r2SCAN predicts that trigonal NbHfGeC (space group P-3m1, No. 164) has a states at the Fermi level per eV per atom of its element (Hf 5d) of 0.41, a states at the Fermi level per eV per atom of its element (Nb 4d) of 0.56, a states at the Fermi level per eV per atom of its element (Ge 4s) of 0.024, a states at the Fermi level per eV per atom of its element (Ge 4p) of 0.30 and a states at the Fermi level per eV per atom of its element (C 2p) of 0.077. r2SCAN predicts that FeSn2 (space group Fm-3m) has a states at the Fermi level per eV per atom of its element (Fe 3d) of 0.84, a states at the Fermi level per eV per atom of its element (Sn 5s) of 0.073 and a states at the Fermi level per eV per atom of its element (Sn 5p) of 0.19. r2SCAN+rVV10 predicts that monoclinic La6GeSe3S2 (space group C2/m, No. 12) has a states at the Fermi level per eV per atom of its element (La 5d) of 0.59, a states at the Fermi level per eV per atom of its element (La 4f) of 0.12, a states at the Fermi level per eV per atom of its element (Ge 4s) of 0.002, a states at the Fermi level per eV per atom of its element (Ge 4p) of 0.13, a states at the Fermi level per eV per atom of its element (Se 4p) of 0.059 and a states at the Fermi level per eV per atom of its element (S 3p) of 0.042. r2SCAN+U gives trigonal potassium manganese rhenium oxide (K3MnRe2O9) (space group P-3m1, No. 164) a states at the Fermi level per eV per atom of its element (Mn 3d) of 0.055, a states at the Fermi level per eV per atom of its element (Re 5d) of 0.67 and a states at the Fermi level per eV per atom of its element (O 2p) of 0.11. r2SCAN predicts that Sc2Ru2Ga (space group P4/mbm) has a states at the Fermi level per eV per atom of its element (Sc 3d) of 0.33, a states at the Fermi level per eV per atom of its element (Ru 4d) of 0.31, a states at the Fermi level per eV per atom of its element (Ga 4s) of 0.013 and a states at the Fermi level per eV per atom of its element (Ga 4p) of 0.25. r2SCAN gives tetragonal intermetallic Ti3Cu2 (space group I4/mmm, No. 139) a states at the Fermi level per eV per atom of its element (Ti 3d) of 1.40 and a states at the Fermi level per eV per atom of its element (Cu 3d) of 0.084. r2SCAN gives tetragonal intermetallic Sr5MgGa4 (space group P4/mmm, No. 123) a states at the Fermi level per eV per atom of its element (Sr 4d) of 0.47, a states at the Fermi level per eV per atom of its element (Ga 4s) of 0.040 and a states at the Fermi level per eV per atom of its element (Ga 4p) of 0.66. r2SCAN predicts that orthorhombic intermetallic La4Rh3Cu (space group Pmm2, No. 25) has a states at the Fermi level per eV per atom of its element (La 5d) of 0.73, a states at the Fermi level per eV per atom of its element (La 4f) of 0.070, a states at the Fermi level per eV per atom of its element (Rh 4d) of 0.19 and a states at the Fermi level per eV per atom of its element (Cu 3d) of 0.067. r2SCAN gives hexagonal intermetallic MgZrAu (space group P-62m, No. 189) a states at the Fermi level per eV per atom of its element (Zr 4d) of 1.78 and a states at the Fermi level per eV per atom of its element (Au 5d) of 0.11. r2SCAN gives orthorhombic zirconium iron boride (Zr2Fe5B4) (space group Fmmm, No. 69) a states at the Fermi level per eV per atom of its element (Zr 4d) of 0.60, a states at the Fermi level per eV per atom of its element (Fe 3d) of 0.61 and a states at the Fermi level per eV per atom of its element (B 2p) of 0.086. r2SCAN predicts that monoclinic NaGe6As6 (space group C2/m, No. 12) has a states at the Fermi level per eV per atom of its element (Ge 4s) of 0.17, a states at the Fermi level per eV per atom of its element (Ge 4p) of 0.15, a states at the Fermi level per eV per atom of its element (As 4s) of 0.045 and a states at the Fermi level per eV per atom of its element (As 4p) of 0.28. r2SCAN gives tetragonal hafnium titanium indium carbide (Hf2TiInC) (space group P4/mmm, No. 123) a states at the Fermi level per eV per atom of its element (Hf 5d) of 0.70, a states at the Fermi level per eV per atom of its element (Ti 3d) of 1.12, a states at the Fermi level per eV per atom of its element (In 5s) of 0.008, a states at the Fermi level per eV per atom of its element (In 5p) of 0.089 and a states at the Fermi level per eV per atom of its element (C 2p) of 0.076. r2SCAN gives monoclinic barium bismuth palladium oxide (Ba3BiPd2O9) (space group C2/c, No. 15) a states at the Fermi level per eV per atom of its element (Ba 5d) of 0.024, a states at the Fermi level per eV per atom of its element (Bi 6s) of 0.49, a states at the Fermi level per eV per atom of its element (Bi 6p) of 0.011, a states at the Fermi level per eV per atom of its element (Pd 4d) of 0.50 and a states at the Fermi level per eV per atom of its element (O 2p) of 0.26. r2SCAN gives tetragonal intermetallic Zr2Pd2Cu (space group P4/mbm, No. 127) a states at the Fermi level per eV per atom of its element (Zr 4d) of 1.21, a states at the Fermi level per eV per atom of its element (Pd 4d) of 0.15 and a states at the Fermi level per eV per atom of its element (Cu 3d) of 0.15. r2SCAN gives rhombohedral intermetallic Y3Ir2 (space group R-3c, No. 167) a states at the Fermi level per eV per atom of its element (Y 4d) of 0.47 and a states at the Fermi level per eV per atom of its element (Ir 5d) of 0.16. r2SCAN gives monoclinic intermetallic Fe3Ni6Rh (space group P21/m, No. 11) a states at the Fermi level per eV per atom of its element (Fe 3d) of 0.65, a states at the Fermi level per eV per atom of its element (Ni 3d) of 0.53 and a states at the Fermi level per eV per atom of its element (Rh 4d) of 0.65.